Calculated properties

According to Meep, on r2SCAN, KMo3S3 in P6_3/m, hexagonal has a wire-grid extinction ratio at 193 nm of 21.1 dB and a wire-grid transmittance at 193 nm of 29 %.